First-principles data

r²SCAN predicts that tetragonal SrZnGe$_{3}$ (I4mm) has an unscreened Drude plasma energy of 6.44 eV, a minimum unscreened plasma energy over polarizations of 2.26 eV, an energy of the lowest-lying plasmon of 13.61 eV, a solar absorptance at zero transmittance of 38 %, a visible light transmittance of a 10 nm film of 25 % and a hyperbolic bandwidth of 0.86 eV.

r²SCAN gives tetragonal CaIrPdGa$_{2}$ (P4/nmm) an unscreened Drude plasma energy of 4.42 eV, a minimum unscreened plasma energy over polarizations of 4.23 eV, an energy of the lowest-lying plasmon of 13.85 eV, a localised surface plasmon Q factor (−ε$_{1}$/ε$_{2}$) for 633 nm light of 0.51, a solar absorptance at zero transmittance of 35 % and a visible light transmittance of a 10 nm film of 29 %.

r²SCAN gives Y6AsN2S2 (C2/m) an unscreened Drude plasma energy of 3.00 eV, a minimum unscreened plasma energy over polarizations of 2.48 eV, an energy of the lowest-lying plasmon of 12.70 eV, a localised surface plasmon Q factor (−ε$_{1}$/ε$_{2}$) for 633 nm light of 0.04, a solar absorptance at zero transmittance of 58 % and a visible light transmittance of a 10 nm film of 58 %.

r²SCAN gives hexagonal Ti$_{3}$MnCu$_{2}$Al$_{3}$ (P$\bar{6}$2m) an unscreened Drude plasma energy of 2.96 eV, a minimum unscreened plasma energy over polarizations of 2.52 eV, an energy of the lowest-lying plasmon of 16.09 eV, a localised surface plasmon Q factor (−ε$_{1}$/ε$_{2}$) for 633 nm light of 0.10, a solar absorptance at zero transmittance of 43 % and a visible light transmittance of a 10 nm film of 19 %.

r²SCAN gives monoclinic Sc$_{2}$W$_{2}$C$_{3}$ (C2/m) an unscreened Drude plasma energy of 2.81 eV, a minimum unscreened plasma energy over polarizations of 2.42 eV, an energy of the lowest-lying plasmon of 20.25 eV, a solar absorptance at zero transmittance of 50 %, a visible light transmittance of a 10 nm film of 26 % and a hyperbolic bandwidth of 0.00 eV.

r²SCAN predicts that AuNTaV<sub>2</sub> (P4/mmm) has an unscreened Drude plasma energy of 3.19 eV, an energy of the lowest-lying plasmon of 13.70 eV, a solar absorptance at zero transmittance of 47 %, a visible light transmittance of a 10 nm film of 19 % and a mean interband ε″ (800–2500 nm) of 25.

r²SCAN gives tetragonal La$_{2}$Zn$_{3}$AlGe$_{4}$ (P$\bar{4}$m2) an unscreened Drude plasma energy of 4.91 eV, a minimum unscreened plasma energy over polarizations of 1.72 eV, an energy of the lowest-lying plasmon of 14.10 eV, a localised surface plasmon Q factor (−ε$_{1}$/ε$_{2}$) for 633 nm light of 0.02, a solar absorptance at zero transmittance of 37 % and a visible light transmittance of a 10 nm film of 17 %.

r²SCAN predicts that tetragonal BaCoAl$_{6}$ (P4/mmm) has an unscreened Drude plasma energy of 4.47 eV, a minimum unscreened plasma energy over polarizations of 3.25 eV, an energy of the lowest-lying plasmon of 12.94 eV, a solar absorptance at zero transmittance of 41 %, a visible light transmittance of a 10 nm film of 22 % and a hyperbolic bandwidth of 0.00 eV.

r²SCAN gives tetragonal HfNbSi (I4/mmm) an unscreened Drude plasma energy of 4.57 eV, a minimum unscreened plasma energy over polarizations of 3.88 eV, an energy of the lowest-lying plasmon of 18.45 eV, a solar absorptance at zero transmittance of 42 %, a visible light transmittance of a 10 nm film of 19 % and a hyperbolic bandwidth of 0.00 eV.

r²SCAN gives trigonal MgPt$_{2}$Zn$_{3}$Si$_{2}$ (P3m1) an unscreened Drude plasma energy of 4.79 eV, a minimum unscreened plasma energy over polarizations of 2.61 eV, an energy of the lowest-lying plasmon of 17.49 eV, a solar absorptance at zero transmittance of 48 %, a visible light transmittance of a 10 nm film of 25 % and a hyperbolic bandwidth of 0.06 eV.

r²SCAN gives Ta3VCr8 (P3m1) an unscreened Drude plasma energy of 3.09 eV, a minimum unscreened plasma energy over polarizations of 2.99 eV, an energy of the lowest-lying plasmon of 10.22 eV, a solar absorptance at zero transmittance of 38 %, a visible light transmittance of a 10 nm film of 10 % and a hyperbolic bandwidth of 0.00 eV.

r²SCAN predicts that tetragonal Ta$_{3}$RhPt$_{2}$ (P4/mmm) has an unscreened Drude plasma energy of 6.18 eV, a minimum unscreened plasma energy over polarizations of 5.16 eV, an energy of the lowest-lying plasmon of 14.40 eV, a localised surface plasmon Q factor (−ε$_{1}$/ε$_{2}$) for 633 nm light of 0.07, a solar absorptance at zero transmittance of 37 % and a visible light transmittance of a 10 nm film of 15 %.

r²SCAN gives Zn2In3Ga7 (P2/m) an unscreened Drude plasma energy of 7.41 eV, a minimum unscreened plasma energy over polarizations of 6.47 eV, an energy of the lowest-lying plasmon of 12.66 eV, a localised surface plasmon Q factor (−ε$_{1}$/ε$_{2}$) for 633 nm light of 1.4, a solar absorptance at zero transmittance of 15 % and a visible light transmittance of a 10 nm film of 12 %.

r2SCAN+rVV10 predicts that monoclinic Y$_{4}$Sb$_{2}$PTe (P2/m) has an unscreened Drude plasma energy of 3.58 eV, a minimum unscreened plasma energy over polarizations of 3.49 eV, an energy of the lowest-lying plasmon of 0.94 eV, an above-plasmon transparency window width of 0.01 eV, a solar absorptance at zero transmittance of 63 % and a visible light transmittance of a 10 nm film of 43 %.

r²SCAN predicts that hexagonal Y$_{5}$Ge$_{3}$ (P6$_{3}$/mcm) has an unscreened Drude plasma energy of 1.69 eV, an energy of the lowest-lying plasmon of 14.56 eV, a solar absorptance at zero transmittance of 53 %, a visible light transmittance of a 10 nm film of 28 %, a hyperbolic bandwidth of 0.00 eV and a mean interband ε″ (800–2500 nm) of 16.

r²SCAN predicts that tetragonal Mg$_{6}$NiRh$_{2}$ (P4$_{2}$/mnm) has an unscreened Drude plasma energy of 4.65 eV, a minimum unscreened plasma energy over polarizations of 4.58 eV, an energy of the lowest-lying plasmon of 13.25 eV, a localised surface plasmon Q factor (−ε$_{1}$/ε$_{2}$) for 633 nm light of 0.37, a solar absorptance at zero transmittance of 35 % and a visible light transmittance of a 10 nm film of 34 %.

r²SCAN predicts that Hf6WBi2 (P-62m) has an unscreened Drude plasma energy of 2.28 eV, a minimum unscreened plasma energy over polarizations of 1.85 eV, an energy of the lowest-lying plasmon of 17.73 eV, a solar absorptance at zero transmittance of 45 %, a visible light transmittance of a 10 nm film of 22 % and a hyperbolic bandwidth of 0.00 eV.

r²SCAN gives orthorhombic ZnTi$_{6}$N$_{4}$ (Cmcm) an unscreened Drude plasma energy of 2.69 eV, a minimum unscreened plasma energy over polarizations of 1.93 eV, an energy of the lowest-lying plasmon of 16.24 eV, a localised surface plasmon Q factor (−ε$_{1}$/ε$_{2}$) for 633 nm light of 0.12, a solar absorptance at zero transmittance of 43 % and a visible light transmittance of a 10 nm film of 25 %.

r²SCAN predicts that Ba<sub>2</sub>O<sub>6</sub>SnY (Fm-3m) has an unscreened Drude plasma energy of 1.66 eV, an energy of the lowest-lying plasmon of 1.09 eV, an above-plasmon transparency window width of 5.11 eV, a solar absorptance at zero transmittance of 83 %, a visible light transmittance of a 10 nm film of 98 % and a mean interband ε″ (800–2500 nm) of 0.58.

r²SCAN gives tetragonal WNi$_{6}$Rh (I4/mmm) an unscreened Drude plasma energy of 3.46 eV, a localised surface plasmon Q factor (−ε$_{1}$/ε$_{2}$) for 633 nm light of 0.24, a solar absorptance at zero transmittance of 32 %, a visible light transmittance of a 10 nm film of 13 %, a hyperbolic bandwidth of 0.00 eV and a mean interband ε″ (800–2500 nm) of 65.

r²SCAN gives Y4InC2S (P-6m2) an unscreened Drude plasma energy of 2.74 eV, a minimum unscreened plasma energy over polarizations of 0.18 eV, an energy of the lowest-lying plasmon of 13.60 eV, a solar absorptance at zero transmittance of 60 %, a visible light transmittance of a 10 nm film of 46 % and a hyperbolic bandwidth of 0.28 eV.

r²SCAN gives Y2AuGa2 (C2/m) an unscreened Drude plasma energy of 2.86 eV, a minimum unscreened plasma energy over polarizations of 2.11 eV, an energy of the lowest-lying plasmon of 13.38 eV, a localised surface plasmon Q factor (−ε$_{1}$/ε$_{2}$) for 633 nm light of 0.24, a solar absorptance at zero transmittance of 46 % and a visible light transmittance of a 10 nm film of 36 %.

r²SCAN gives cubic Dy$_{4}$MgRh (F$\bar{4}$3m) an unscreened Drude plasma energy of 1.37 eV, an energy of the lowest-lying plasmon of 12.51 eV, a localised surface plasmon Q factor (−ε$_{1}$/ε$_{2}$) for 633 nm light of 0.01, a solar absorptance at zero transmittance of 41 %, a visible light transmittance of a 10 nm film of 22 % and a mean interband ε″ (800–2500 nm) of 40.

r2SCAN+rVV10 predicts that monoclinic Y$_{6}$AsTe$_{2}$Se$_{3}$ (C2/m) has an unscreened Drude plasma energy of 2.94 eV, a minimum unscreened plasma energy over polarizations of 2.86 eV, an energy of the lowest-lying plasmon of 16.43 eV, a localised surface plasmon Q factor (−ε$_{1}$/ε$_{2}$) for 633 nm light of 0.41, a solar absorptance at zero transmittance of 50 % and a visible light transmittance of a 10 nm film of 70 %.

r²SCAN predicts that cubic CrMnRuSn (F$\bar{4}$3m) has an unscreened Drude plasma energy of 3.96 eV, an energy of the lowest-lying plasmon of 17.91 eV, a solar absorptance at zero transmittance of 53 %, a visible light transmittance of a 10 nm film of 27 % and a mean interband ε″ (800–2500 nm) of 13.

r²SCAN predicts that Al<sub>2</sub>Au<sub>4</sub>CuMg (R-3m) has an unscreened Drude plasma energy of 8.29 eV, a minimum unscreened plasma energy over polarizations of 8.12 eV, an energy of the lowest-lying plasmon of 14.93 eV, a localised surface plasmon Q factor (−ε$_{1}$/ε$_{2}$) for 633 nm light of 0.52, a solar absorptance at zero transmittance of 23 % and a visible light transmittance of a 10 nm film of 20 %.

r²SCAN gives CaYS2 (P63/mmc) an unscreened Drude plasma energy of 4.04 eV, a minimum unscreened plasma energy over polarizations of 3.89 eV, an energy of the lowest-lying plasmon of 2.09 eV, an above-plasmon transparency window width of 0.00 eV, a localised surface plasmon Q factor (−ε$_{1}$/ε$_{2}$) for 633 nm light of 0.25 and a solar absorptance at zero transmittance of 54 %.

r²SCAN predicts that hexagonal YPt$_{3}$Ga$_{2}$ (P6/mmm) has an unscreened Drude plasma energy of 5.90 eV, a minimum unscreened plasma energy over polarizations of 3.69 eV, an energy of the lowest-lying plasmon of 14.15 eV, a localised surface plasmon Q factor (−ε$_{1}$/ε$_{2}$) for 633 nm light of 0.04, a solar absorptance at zero transmittance of 39 % and a visible light transmittance of a 10 nm film of 31 %.

r²SCAN gives tetragonal ScPtAl$_{5}$ (P4/mmm) an unscreened Drude plasma energy of 5.16 eV, a minimum unscreened plasma energy over polarizations of 3.81 eV, an energy of the lowest-lying plasmon of 16.52 eV, a solar absorptance at zero transmittance of 43 %, a visible light transmittance of a 10 nm film of 18 % and a hyperbolic bandwidth of 0.00 eV.

r²SCAN gives hexagonal HfZrCS (P6$_{3}$mc) an unscreened Drude plasma energy of 3.34 eV, a minimum unscreened plasma energy over polarizations of 2.51 eV, an energy of the lowest-lying plasmon of 21.30 eV, a localised surface plasmon Q factor (−ε$_{1}$/ε$_{2}$) for 633 nm light of 0.14, a solar absorptance at zero transmittance of 46 % and a visible light transmittance of a 10 nm film of 41 %.

r²SCAN predicts that tetragonal SrIr$_{4}$Sn$_{6}$ (I$\bar{4}$2m) has an unscreened Drude plasma energy of 2.92 eV, a minimum unscreened plasma energy over polarizations of 1.62 eV, an energy of the lowest-lying plasmon of 14.76 eV, a solar absorptance at zero transmittance of 56 %, a visible light transmittance of a 10 nm film of 22 % and a hyperbolic bandwidth of 0.25 eV.

r²SCAN predicts that Pd6Ag5Bi (Immm) has an unscreened Drude plasma energy of 4.83 eV, a minimum unscreened plasma energy over polarizations of 4.27 eV, a localised surface plasmon Q factor (−ε$_{1}$/ε$_{2}$) for 633 nm light of 0.48, a solar absorptance at zero transmittance of 35 %, a visible light transmittance of a 10 nm film of 29 % and a hyperbolic bandwidth of 0.00 eV.